First-principles data

Task: estimate the GFN1-xTB (tight binding) result for rutile titania.
Answer: conventional cell volume (6 atoms) 55.57 Å³ and volume per atom 9.262 Å³

Task: estimate the r²SCAN+U+rVV10 result for TlCuSbBr6 [#5].
Answer: conventional cell volume 589.0 Å³ and number of atoms in the cell 18

Q: What does DFT-LDA give for cubic strontium fluoride?
A: The conventional cell volume (Z = 4) is 182.3 Å³.

Task: estimate the GGA-PBEsol result for hafnium zirconium vanadium oxide (HfZrV2O8) [#21].
Answer: conventional cell volume 293.7 Å³ and number of formula units Z 2